crystal; space group; theory; interband onset energy (interband ε₂ = 1, best-conducting or average polarisation) [eV]; first plasmon energy E_p (best-conducting or mean polarisation) [eV]
barium bismuth mercury oxide Ba₄Bi₃HgO₁₂; R3̄c; r2SCAN+rVV10, for the best-conducting or the mean polarisation; 0.90; 1.07
KLiMgSbP; P4/nmm; r2SCAN, for the best-conducting or the mean polarisation; 0.54; 2.50